DFT results

RuKO3 [No. 221] was studied in r2SCAN, where its cell volume V (Z = 1) equals 58.45 Å³ and its volume per atom equals 11.69 Å³.

KWCl6 [C2/c] was studied in r2SCAN+U+rVV10, where its cell volume V equals 873.6 Å³ and its number of atoms in the cell equals 32.

Within PBE, Bi2EuO4Cl [No. 123] is found to have a cell volume V of 141.4 Å³ and a number of atoms in the cell of 8.

ordered MoSe0.5Te1.5 [No. 156] was studied in PBE+D3(BJ), where its cell volume V (6 atoms) equals 137.7 Å³ and its volume per atom equals 22.95 Å³.

Mo8W2Nb [No. 12] was studied in r2SCAN, where its cell volume V (Z = 2) equals 349.1 Å³.

Within r2SCAN+U, Co3B7O13Br [No. 22] is found to have a cell volume V (192 atoms) of 1764 Å³.

Within r2SCAN, ScNaF4 [No. 140] is found to have a cell volume V (Z = 4) of 277.2 Å³ and a volume per atom of 11.55 Å³.

Al3Ir2La [No. 63] was studied in r2SCAN, where its cell volume V (24 atoms) equals 443.0 Å³.

Ca4BiNTe [Cmcm] was studied in r2SCAN+rVV10, where its cell volume V equals 733.0 Å³ and its number of formula units Z equals 4.

Within AM05, Al3Hf6CN2 [No. 12] is found to have a cell volume V of 375.9 Å³ and a number of formula units Z of 2.

AlGa3In2Sb6 [No. 156] was studied in PBEsol, where its cell volume V (12 atoms) equals 367.9 Å³ and its volume per atom equals 30.66 Å³.

Within r2SCAN+rVV10, OsKGe2 [No. 166] is found to have a cell volume V (hexagonal axes) of 274.8 Å³ and a number of atoms in the cell of 12.

Mg3YAsP2 [No. 12] was studied in r2SCAN+rVV10, where its cell volume V equals 1174 Å³ and its number of formula units Z equals 8.

MgY2Si2 [No. 127] was studied in r2SCAN, where its cell volume V equals 217.7 Å³, its number of formula units Z equals 2 and its volume per atom equals 21.77 Å³.

ordered Sr0.25Ca0.75ZnO2 [No. 6] was studied in r2SCAN, where its cell volume V (16 atoms) equals 199.4 Å³.

Li3Al3Sb2As2 [F-43m] was studied in r2SCAN, where its cell volume V (80 atoms) equals 1769 Å³.

Hg2Sn2STe3 [Pmmm] was studied in PBEsol, where its cell volume V equals 217.1 Å³ and its number of formula units Z equals 1.

TiHf2N3 [No. 139] was studied in PBEsol, where its cell volume V (12 atoms) equals 129.4 Å³.

EuSO4 [P4/n] was studied in r2SCAN+rVV10, where its cell volume V (Z = 2) equals 148.6 Å³ and its volume per atom equals 12.38 Å³.

AlMo3 [No. 63] was studied in LDA, where its cell volume V equals 237.6 Å³ and its number of atoms in the cell equals 16.

Within PBEsol, AlCu4 [No. 65] is found to have a cell volume V of 133.8 Å³ and a number of formula units Z of 2.

ZnAgF3 [No. 62] was studied in LDA, where its cell volume V equals 235.4 Å³ and its number of formula units Z equals 4.

Within r2SCAN, Pd2Ca2O5 [No. 6] is found to have a cell volume V of 789.4 Å³ and a number of atoms in the cell of 63.

AlW2Ti3 [No. 123] was studied in r2SCAN, where its cell volume V (6 atoms) equals 96.48 Å³.

Within r2SCAN, Mo2YRbO8 [No. 60] is found to have a cell volume V of 783.8 Å³ and a number of atoms in the cell of 48.

Within PBEsol, Nb3BaO6 [No. 160] is found to have a cell volume V (hexagonal axes) of 364.6 Å³ and a number of atoms in the cell of 30.

Within LDA, InTa2C [No. 160] is found to have a cell volume V (hexagonal axes) of 179.1 Å³, a number of formula units Z of 3 and a volume per atom of 14.93 Å³.

Within r2SCANh, K2Sb4O11 [No. 12] is found to have a cell volume V (68 atoms) of 1049 Å³ and a volume per atom of 15.43 Å³.

YSn2 [Cmcm] was studied in r2SCAN, where its cell volume V equals 316.4 Å³, its number of atoms in the cell equals 12 and its volume per atom equals 26.37 Å³.

Within r2SCAN+rVV10, BiNa4KO5 [No. 12] is found to have a cell volume V (22 atoms) of 332.9 Å³ and a volume per atom of 15.13 Å³.

Within optB88-vdW, ReMoS2Se2 [No. 156] is found to have a cell volume V of 116.5 Å³, a number of formula units Z of 1 and a volume per atom of 19.41 Å³.

Within r2SCAN, Pd4NiSrGe3 [No. 63] is found to have a cell volume V of 633.6 Å³ and a number of formula units Z of 4.